Simulation summary

At the the study of a defect in DD-RSH-CAM (with r2SCAN's lattice and size correction) level, a sulfur monovacancy in 8H-ZnS shows an acceptor charge transition level (CTL) of the defect above EV in DD-RSH-CAM of 3.59 eV, a deepest defect level from the nearest band edge (DD-RSH-CAM) of 1.89 eV and a donor ionization energy of the anion vacancy relative to the conduction band edge from DD-RSH-CAM of 2.21 eV.